DFT results

Crystal & Space group & Theory & Remark & Result \\
\hline
Cu$_3$S$_3$Sb & P2$_1$2$_1$2$_1$, no. 19 & HSE06 with spin–orbit coupling & - & intrinsic carrier concentration at 900 K 2e+15 cm^-3 \\
arsenopyrite-type RuSSb & - & HSE06 with spin–orbit coupling & - & intrinsic carrier concentration at 900 K 3.3e+16 cm^-3 \\
sulvanite Cu3NbS4 & P-43m & r²SCAN with spin–orbit coupling & - & intrinsic carrier concentration at 900 K 5.2e+15 cm^-3 \\
Ba6Hf5S16 & I4/mmm & r²SCAN with spin–orbit coupling & The undoped crystal's own electrons and holes change the coefficient by 10 μV/K or more up to 10¹⁹ per cm³ at 900 K, and the second set's often at heavier doping and lower temperature too. Those values, of which some even have their sign reversed, hang on the gap, and on giving electrons and holes the same relaxation time. r2SCAN usually makes a gap too narrow. HSE06 gives these bands a gap of 1.32 eV & intrinsic carrier concentration at 600 K 2.3e+16 cm^-3; intrinsic carrier concentration at 900 K 6.5e+17 cm^-3 \\